SrPtAs (P-6m2)
functional: r²SCAN
Im ε_inter at ħω = 3 eV: 6.4
Im ε_inter at ħω = 5 eV: 5.6

Pd4Au3Ga2 (C2/m)
functional: r²SCAN
Im ε_inter at ħω = 3 eV: 9.2
Im ε_inter at ħω = 5 eV: 6.2

Mg2Pt3Al2 (R-3m)
functional: r²SCAN
Im ε_inter at ħω = 0.5 eV: 44
Im ε_inter at ħω = 0.75 eV: 18
Im ε_inter at ħω = 1 eV: 20
Im ε_inter at ħω = 1.25 eV: 15
Im ε_inter at ħω = 1.5 eV: 16
Im ε_inter at ħω = 2 eV: 24

Y6CuAu5 (Cmmm)
functional: r²SCAN
Im ε_inter at ħω = 3 eV: 6.8
Im ε_inter at ħω = 5 eV: 7.2

Ti2N2S (P63/mmc)
functional: r²SCAN
Im ε_inter at ħω = 3 eV: 14
Im ε_inter at ħω = 5 eV: 9.3

Ca2Ni4Ge3 (Cmce)
functional: r²SCAN
Im ε_inter at ħω = 3 eV: 7.7
Im ε_inter at ħω = 5 eV: 7.8

Sr2Rh4AuSn3 (P-4m2)
functional: r²SCAN
Im ε_inter at ħω = 3 eV: 9.4
Im ε_inter at ħω = 5 eV: 4.6

Li4NiCuGa2 (P-4m2)
functional: r²SCAN
Im ε_inter at ħω = 0.5 eV: 64
Im ε_inter at ħω = 0.75 eV: 39
Im ε_inter at ħω = 1 eV: 17
Im ε_inter at ħω = 1.25 eV: 9.2
Im ε_inter at ħω = 1.5 eV: 7.7
Im ε_inter at ħω = 2 eV: 8.9